{"formula": "HfZrMo", "sg": "I4mm", "xc": "r²SCAN", "imaginary part of the dielectric constant due to interband transitions at 0.5 eV": 58, "imaginary part of the dielectric constant due to interband transitions at 0.75 eV": 64, "imaginary part of the dielectric constant due to interband transitions at 1 eV": 38, "imaginary part of the dielectric constant due to interband transitions at 1.25 eV": 26, "imaginary part of the dielectric constant due to interband transitions at 1.5 eV": 21, "imaginary part of the dielectric constant due to interband transitions at 2 eV": 17}
{"formula": "AgInSn", "sg": "Cm", "xc": "r²SCAN", "imaginary part of the dielectric constant due to interband transitions at 3 eV": 11, "imaginary part of the dielectric constant due to interband transitions at 5 eV": 2.9}
{"formula": "trigonal Ca2CuAu6", "sg": "P-3m1, no. 164", "xc": "r²SCAN", "imaginary part of the dielectric constant due to interband transitions at 0.5 eV": 84, "imaginary part of the dielectric constant due to interband transitions at 0.75 eV": 47, "imaginary part of the dielectric constant due to interband transitions at 1 eV": 32, "imaginary part of the dielectric constant due to interband transitions at 1.25 eV": 22, "imaginary part of the dielectric constant due to interband transitions at 1.5 eV": 23, "imaginary part of the dielectric constant due to interband transitions at 2 eV": 12}
{"formula": "CaRu4Sn6", "sg": "I-42m", "xc": "r²SCAN", "imaginary part of the dielectric constant due to interband transitions at 0.5 eV": 45, "imaginary part of the dielectric constant due to interband transitions at 0.75 eV": 15, "imaginary part of the dielectric constant due to interband transitions at 1 eV": 11, "imaginary part of the dielectric constant due to interband transitions at 1.25 eV": 15, "imaginary part of the dielectric constant due to interband transitions at 1.5 eV": 20, "imaginary part of the dielectric constant due to interband transitions at 2 eV": 13}
{"formula": "La4Pt3Ga16", "sg": "P4/mmm", "xc": "r²SCAN", "imaginary part of the dielectric constant due to interband transitions at 3 eV": 16, "imaginary part of the dielectric constant due to interband transitions at 5 eV": 9.3}
{"formula": "TiV3Fe4", "sg": "P4/mmm", "xc": "r²SCAN", "imaginary part of the dielectric constant due to interband transitions at 0.5 eV": 58, "imaginary part of the dielectric constant due to interband transitions at 0.75 eV": 32, "imaginary part of the dielectric constant due to interband transitions at 1 eV": 26, "imaginary part of the dielectric constant due to interband transitions at 1.25 eV": 26, "imaginary part of the dielectric constant due to interband transitions at 1.5 eV": 23, "imaginary part of the dielectric constant due to interband transitions at 2 eV": 18}
{"formula": "orthorhombic La2SnSb", "sg": "Cmcm, no. 63", "xc": "r2SCAN+rVV10", "imaginary part of the dielectric constant due to interband transitions at 3 eV": 13, "imaginary part of the dielectric constant due to interband transitions at 5 eV": 9.1}
{"formula": "rhombohedral Y2PSe", "sg": "R-3m, no. 166", "xc": "r²SCAN", "imaginary part of the dielectric constant due to interband transitions at 3 eV": 5.2, "imaginary part of the dielectric constant due to interband transitions at 5 eV": 7.9}
{"formula": "tetragonal Ca2CuAu3Sn4", "sg": "P-4m2, no. 115", "xc": "r²SCAN", "imaginary part of the dielectric constant due to interband transitions at 3 eV": 15, "imaginary part of the dielectric constant due to interband transitions at 5 eV": 5.8}
{"formula": "cubic RhPtSi", "sg": "F-43m, no. 216", "xc": "r²SCAN", "imaginary part of the dielectric constant due to interband transitions at 3 eV": 6.6, "imaginary part of the dielectric constant due to interband transitions at 5 eV": 8.2}
{"formula": "monoclinic NiCu5", "sg": "Cm, no. 8", "xc": "r²SCAN", "imaginary part of the dielectric constant due to interband transitions at 3 eV": 9.2, "imaginary part of the dielectric constant due to interband transitions at 5 eV": 5.8}
{"formula": "Cu2SnTe4", "sg": "I-42m", "xc": "r2SCAN+rVV10", "imaginary part of the dielectric constant due to interband transitions at 0.5 eV": 35, "imaginary part of the dielectric constant due to interband transitions at 0.75 eV": 24, "imaginary part of the dielectric constant due to interband transitions at 1 eV": 14, "imaginary part of the dielectric constant due to interband transitions at 1.25 eV": 7.5, "imaginary part of the dielectric constant due to interband transitions at 1.5 eV": 6.9, "imaginary part of the dielectric constant due to interband transitions at 2 eV": 4.0}